Simulation summary

| compound | symmetry | functional | remark | result |
|---|---|---|---|---|
| PdCo3 | P-6m2 | MACE-MPA-0 (machine-learned potential) | - | unit cell volume 48.79 Å³; number of atoms in the cell 4; volume per atom 12.20 Å³ |
| W2SeS2Te | Cm | r2SCAN+rVV10 | - | volume of the unit cell 497.2 Å³; number of formula units Z 4 |
| CaMnF4 | I4/mcm | PBE+U | - | volume of the conventional unit cell 318.0 Å³; number of formula units Z 4 |
| CsRbReO4 | I-4 | r2SCAN+rVV10 | - | cell volume 393.7 Å³; number of formula units Z 2 |
| CaTi2O4-type magnesium aluminum oxide | - | DFT (PBEsol) | - | unit-cell volume 240.2 Å³; number of formula units Z 4 |
| MgGa2SnN4 | Pmn21 | r2SCAN+rVV10 | - | unit-cell volume (Z = 2) 199.8 Å³ |
| HfZr2TiO8 | P2/m | MACE-MPA-0 (machine-learned potential) | - | conventional cell volume (12 atoms) 129.7 Å³; volume per atom 10.81 Å³ |
| Cr2Pt3 | I4/mmm | DFT (r2SCAN) | doubtful: it relaxed to a cell whose proportions differ from the given one's by over 8% | volume of the unit cell (10 atoms) 148.3 Å³ |
| GeO2 (germanium oxide) | I4/m | DFT (r2SCAN) | - | volume of the unit cell (24 atoms) 273.7 Å³ |
| Cu4P3S4 | P-1 | PET-OMAD-S (machine-learned potential) | - | unit cell volume 389.9 Å³; number of atoms in the cell 22 |
| In3Al3PSb5 | P3m1 | DFT-LDA | - | unit cell volume (12 atoms) 350.9 Å³ |
| C15H10Cl2N2O2 | P-1 | r2SCAN+rVV10 | - | cell volume 672.1 Å³; number of formula units Z 2; volume per atom 10.84 Å³ |
| Zn2SbBr | P3m1 | DFT (PBEsol) | - | unit-cell volume (4 atoms) 112.0 Å³ |
| ε-FeSi-type nickel monosilicide | - | DFT (r2SCAN) | - | unit cell volume (8 atoms) 89.00 Å³ |
| Hf2GeSiO8 | Cmm2 | DFT (r2SCAN) | - | cell volume V (24 atoms) 249.9 Å³; volume per atom 10.41 Å³ |
| Sc4Os7As6 | Im-3m | DFT (r2SCAN) | - | conventional cell volume (Z = 2) 536.9 Å³ |